## rhombohedral SnPd2Ag (space group R3m)
PBEsol results
unit-cell volume (hexagonal axes): 394.4 Å³
number of atoms in the cell: 24

## trigonal Bi2ZnS4 (space group P-3m1)
rev-vdW-DF2 results
unit-cell volume: 370.5 Å³
number of atoms in the cell: 14

## CaBi2TiO6 (space group R3)
PBEsol results
unit-cell volume (hexagonal axes): 413.5 Å³
number of formula units Z: 3
volume per atom: 13.78 Å³

## monoclinic AlY6S3 (space group P21/m)
r²SCAN+rVV10 results
unit-cell volume (20 atoms): 497.0 Å³
volume per atom: 24.85 Å³

## Mg2Ga2Tc2O9 (space group P-3c1)
r²SCAN results
unit-cell volume (30 atoms): 308.1 Å³
volume per atom: 10.27 Å³

## rhombohedral LuLiO2 (space group R-3m)
LDA results
unit-cell volume (hexagonal axes, 12 atoms): 132.1 Å³

## rock salt NbC
RPBE results
unit-cell volume: 91.36 Å³
number of atoms in the cell: 8

## Sr(NH2)2 (space group I41/amd)
r²SCAN results
unit-cell volume (Z = 4): 329.6 Å³

## tetragonal AgNiSc2 (space group P4/mmm)
r²SCAN results
unit-cell volume: 70.96 Å³
number of atoms in the cell: 4

## cubic Co4MgCaS8 (space group F-43m)
LDA results
unit-cell volume: 926.2 Å³
number of formula units Z: 4

## orthorhombic WTa (space group Cmmm)
PBE results
unit-cell volume (Z = 2): 68.09 Å³
volume per atom: 17.02 Å³

## Nb3V3C5N (space group P4/mmm)
MACE-MPA-0 (machine-learned potential) results
unit-cell volume: 123.3 Å³
number of formula units Z: 1

## orthorhombic AsF3 (space group Ama2)
r²SCAN+D3(BJ) results
unit-cell volume (16 atoms): 253.3 Å³

## triclinic V2CuO6 (space group P-1)
r²SCAN+U results
unit-cell volume (Z = 1): 110.5 Å³

## tetragonal CuPd12Y3 (space group P4/mmm)
r²SCAN results
unit-cell volume: 263.2 Å³
number of atoms in the cell: 16
volume per atom: 16.45 Å³

## orthorhombic Al4Cu2Ir (space group Cmmm)
HSEsol results
unit-cell volume: 198.2 Å³
number of atoms in the cell: 14
volume per atom: 14.16 Å³

## LaAu (space group P63/mmc)
PBEsol results
unit-cell volume (4 atoms): 116.2 Å³

## orthorhombic NiPd3Co4 (space group Immm)
r²SCAN results
unit-cell volume: 200.5 Å³
number of atoms in the cell: 16
volume per atom: 12.53 Å³

## monoclinic CdAg2SiS3Te (space group Cm)
PET-MAD-S 1.6 (machine-learned potential) results
unit-cell volume (16 atoms): 385.3 Å³

## Heusler SnMnRh2 (space group Fm-3m)
r²SCAN results
unit-cell volume: 244.5 Å³
number of atoms in the cell: 16

## tetragonal WZr4 (space group I4/m)
EAM (force field) results
unit-cell volume (10 atoms): 212.7 Å³

## hexagonal Pt5Ca (space group P6/mmm)
PBEsol results
unit-cell volume (Z = 1): 106.9 Å³

## hexagonal VAlS4 (space group P-6m2)
PBE+D3(BJ) results
unit-cell volume (Z = 1): 101.6 Å³

## monoclinic CuPtHf2 (space group P21/m)
r²SCAN results
unit-cell volume: 142.0 Å³
number of atoms in the cell: 8

## tetragonal Zn4MoTi (space group P4/mmm)
OFR2 results
unit-cell volume: 85.39 Å³
number of atoms in the cell: 6

## L10 AuPd
MACE-MPA-0 (machine-learned potential) results
unit-cell volume: 33.53 Å³
number of formula units Z: 1

## tetragonal Y2LuO4Br (space group P4/mmm)
HSE06 results
unit-cell volume (Z = 1): 136.2 Å³

## orthorhombic Al4RhCoIr (space group Amm2)
PBEsol results
unit-cell volume: 196.6 Å³
number of formula units Z: 2
volume per atom: 14.05 Å³

## orthorhombic CuAgAs2S2 (space group Pmn21)
PBE results
unit-cell volume: 262.8 Å³
number of formula units Z: 2
volume per atom: 21.90 Å³

## Gd3Ag2AuAl3 (space group P-62m)
r²SCAN results
unit-cell volume (9 atoms): 193.3 Å³
volume per atom: 21.48 Å³

## orthorhombic Y2PBrCl2 (space group Pmmm)
PBEsol results
unit-cell volume: 161.3 Å³
number of formula units Z: 1

## tetragonal Al2NiNb (space group I-4m2)
PBE results
unit-cell volume: 118.7 Å³
number of atoms in the cell: 8